Computed values

With r²SCAN, we obtain for In4Co2Lu3 (P-6, hexagonal) a ρ_calc of 9.85 g/cm^3, an E_hull (compound itself excluded from the hull) of 3 meV/atom, an E_coh of 3.95 eV atom⁻¹ and a DOS at EF of 0.32 per eV per atom.

With r²SCAN, we obtain for SiHS (Fdd2, orthorhombic) a magnetic moment of 0.0 μB/atom.

Calculations on CdK6O4 (P63mc, hexagonal) with r²SCAN yield a ρ_calc of 3.18 g/cm^3, an E_hull (compound itself excluded from the hull) of -28 meV/atom and an E_coh of 2.86 eV atom⁻¹.

With GGA-PBEsol, we obtain for half-Heusler SnAuSc a bulk elastic modulus of 102 GPa.